Calculated properties

Formula	Space group	System	Theory	B binding energy (one added atom) [eV]	Excess volume of the cell with one added B atom over the pristine cell [Å3]	Change in total cell magnetisation on addition of one boron atom [μ_B]
hexagonal Ni7B3	P63mc	native B interstitial	DFT (r2SCAN)	-0.88	7.3	0.00